crystal	functional	remark	Φ_Bn [eV]	Φ_Bp [eV]
Fm-3m NdTe(100) on F-43m ZnS(110)	r²SCAN+rVV10 with HSE06 band edges	this method failed a lab check: a barrier's change between two metals on one substrate; 4f levels left out	1.06	2.34